{"formula": "Th2SbI2", "sg": "R-3m", "xc": "r²SCAN", "magnetic moment per atom [μB/atom]": 0.00}
{"formula": "hexagonal LiBH4", "sg": "P63mc", "xc": "GGA-PBE", "magnetic moment per atom [μB/atom]": 0.00}
{"formula": "AlGaRe2Ge2", "sg": "P4/nmm", "xc": "r²SCAN", "magnetic moment per atom [μB/atom]": 0.00}
{"formula": "cubic antiperovskite BiBa3N", "xc": "r2SCAN+rVV10", "magnetic moment per atom [μB/atom]": 0.00}
{"formula": "Co3Ir2", "sg": "Immm", "case": "(001) face, 19.4 Å film", "xc": "DFT-LDA", "magnetic moment per atom [μB/atom]": 0.97}
{"formula": "MoF3", "sg": "R-3c", "xc": "HSE", "magnetic moment per atom [μB/atom]": 0.00}
{"formula": "LuCa2O2N", "sg": "I4/mmm", "xc": "r²SCAN", "magnetic moment per atom [μB/atom]": 0.00}
{"formula": "PdSe", "sg": "P42/m", "xc": "r²SCAN", "magnetic moment per atom [μB/atom]": 0.00}
{"formula": "Ru2La5", "sg": "C2/c", "xc": "r²SCAN", "magnetic moment per atom [μB/atom]": 0.00}
{"formula": "Ga10FeLa2", "sg": "I4/mmm", "xc": "r²SCAN", "magnetic moment per atom [μB/atom]": 0.00}
{"formula": "GaSe5SCl3", "sg": "Cm", "xc": "rev-vdW-DF2", "magnetic moment per atom [μB/atom]": 0.00}
{"formula": "MnNiTi2O6", "sg": "R3", "xc": "optB88-vdW", "remark": "not the ground state", "magnetic moment per atom [μB/atom]": 0.70}